First-principles data

r2SCAN+rVV10 predicts that Cs6Ga17Ge4As13 (F-43m) has a density ρ of 5.54 g cm⁻³, an E_coh per atom of 3.17 eV/atom and a density of states at the Fermi level of 0.095 per eV per atom. r2SCAN+rVV10 gives YAuF6 (No. 12) a density ρ of 6.13 g cm⁻³, an energy above the convex hull of competing phases of 4 meV atom⁻¹ and an E_coh per atom of 4.54 eV/atom. r²SCAN gives SrGa12O19 (No. 186) a density ρ of 6.14 g cm⁻³, an energy above the convex hull of competing phases of -3 meV atom⁻¹ and an E_coh per atom of 4.98 eV/atom. r²SCAN predicts that PbSn3Se3S (No. 38) has a density ρ of 6.271 g cm⁻³, an average distance from each atom to its closest neighbor of 2.860 angstrom, a length of lattice vector a of 4.227 angstrom, a cell parameter along the b axis of 12.03 angstrom, a unit-cell edge length c of 8.669 angstrom and an average nearest-neighbor distance around Se (CN = 6) of 3.043 angstrom. r²SCAN predicts that Mg2SnGeP4 (I-4) has a density ρ of 3.21 g cm⁻³, an energy above the convex hull of competing phases of 7 meV atom⁻¹ and an E_coh per atom of 3.42 eV/atom. r²SCAN gives Co2Be2Al (No. 123) a density ρ of 5.68 g cm⁻³, an energy above the convex hull of competing phases of 39 meV atom⁻¹, an E_coh per atom of 4.44 eV/atom and a density of states at the Fermi level of 0.24 per eV per atom. r2SCAN+rVV10 gives SrRhBi2 (No. 129) a density ρ of 9.15 g cm⁻³. r²SCAN predicts that CaLaInSn (No. 38) has a density ρ of 5.390 g cm⁻³, an average distance from each atom to its closest neighbor of 3.143 angstrom, a length of lattice vector a of 4.481 angstrom, a cell parameter along the b axis of 4.801 angstrom, a unit-cell edge length c of 11.81 angstrom and a mean In-site bond distance (CN = 2) of 2.958 angstrom.